DFT results

We ran r2SCAN+rVV10 on ScOF (100) [No. 12] and found that its surface formation energy is 0.33 J/m². We ran r2SCAN+rVV10 on YCu<sub>5</sub>(10-10) on top of AlGaN<sub>2</sub>(010) [wurtzite (10-10)] and found that its minimum interfacial distance is 2.38 angstrom and its interface dipole Δ is -0.748 eV. We ran AM05 on KMgSb [P4/nmm] and found that its E<sub>f</sub> is -0.60 eV atom⁻¹. We ran r2SCAN+rVV10 on C16H12BrNO [P-1] and found that its H–N nearest-neighbor distance is 1.04 angstrom, its C–H nearest-neighbor distance is 1.08 angstrom, its C–O nearest-neighbor distance is 1.25 angstrom, its distance between nearest carbon atoms is 1.36 angstrom and its C–Br nearest-neighbor distance is 1.90 angstrom. We ran r²SCAN on Eu<sub>4</sub>Re<sub>6</sub>O<sub>19</sub> [No. 197] and found that its 5d-projected local density of states at the Fermi level per eV per europium atom is 0.050, its 4f-projected local density of states at the Fermi level per eV per europium atom is 3.97, its 5d-projected local density of states at the Fermi level per eV per rhenium atom is 0.64 and its 2p-projected local density of states at the Fermi level per eV per oxygen atom is 0.13. We ran MACE-MPA-0 (machine-learned potential) on Ga<sub>5</sub>NAs<sub>2</sub>Sb<sub>2</sub> [No. 160] and found that its lowest zone-center optical phonon frequency (negative if imaginary) is 28.86 cm⁻¹. We ran r²SCAN on γ-Si<sub>3</sub>N<sub>4</sub> (applied [001]–[110] shear of +5.4%) and found that its lowest zone-center optical phonon frequency (negative if imaginary) is 310.5 cm⁻¹, its average electronic part of the relative permittivity is 4.928 and its long-wavelength index of refraction (isotropic average) is 2.220. Measurements on unstrained Si3N4 (amorphous) find an electronic permittivity of 3.8 and a refractive index of 2.02 (at 633 nm). When Sb(0001) on TaN(001) (rock salt structure) is calculated with r2SCAN+rVV10, the W<sub>sep</sub> is 1.36 J/m², the interfacial work of adhesion (bounded above by 2γ of the metal) is 0.601 J/m², the equilibrium wetting angle θ<sub>eq</sub> is 0 degrees and the interfacial separation is 2.69 angstrom. We ran PET-OMat-S (machine-learned potential) on Pb<sub>5</sub>Se<sub>4</sub>Te [No. 87] and found that its elastic constant C<sub>44</sub> is 11.82 GPa, its VRH Poisson's ratio is 0.287, its polycrystalline longitudinal elastic wave velocity v<sub>l</sub> is 2.998 km s⁻¹, its v<sub>t</sub> (polycrystal) is 1.639 km s⁻¹ and its elastic Debye temperature θ<sub>D</sub> is 173.0 K. When CsEuSiS<sub>4</sub> [No. 19] is calculated with r2SCAN+rVV10, the occupation n_5p per Cs atom is 6.0, the centroid of the occupied Cs 5p PDOS (E<sub>VBM</sub> = 0) is -7.42 eV, the occupation n_5d per Eu atom is 1.7, the occupation n_4f per Eu atom is 6.4, the centroid of the occupied Eu 4f PDOS (E<sub>VBM</sub> = 0) is -0.97 eV and the occupation n_3p per Si atom is 2.2. When NiCuSb<sub>4</sub> [No. 14] is calculated with r²SCAN, the N(E<sub>F</sub>) is 0.47 per eV per atom. We ran HSE06 on double perovskite Sr<sub>2</sub>NiUO<sub>6</sub> (010) (half a plane of O termination above half a plane of O and Sr, from the bulk band edges) and found that its surface IP is 6.67 eV. When Rh2NbSn [I4/mmm] is calculated with r²SCAN (remark: the magnetic order is undecided), the maximum on-site magnetic moment is 0.20 μB, the spontaneous magnetization is 0.10 T, the absolute DOS spin polarization at E<sub>F</sub> is 21 % and the energy by which FM order is favored over the best competing order is 1 meV per magnetic atom. We ran r²SCAN on ScAu<sub>2</sub>Zn [No. 123] and found that its mean atoms-in-molecules (AIM) basin volume for Sc is 10.6 Å^3, its mean atoms-in-molecules (AIM) basin volume for Au is 23.4 Å^3 and its mean atoms-in-molecules (AIM) basin volume for Zn is 12.3 Å^3. When Ba<sub>2</sub>ZnSi<sub>2</sub>S<sub>7</sub> [No. 15] is calculated with r2SCAN+rVV10, the Ba-projected mean phonon frequency is 80 cm⁻¹, the Zn-projected mean phonon frequency is 152 cm⁻¹, the Si-projected mean phonon frequency is 392 cm⁻¹ and the S-projected mean phonon frequency is 244 cm⁻¹. When LaNi<sub>2</sub>GaSn [No. 129] is calculated with r²SCAN, the 5p-projected local density of states at the Fermi level per eV per tin atom is 0.61.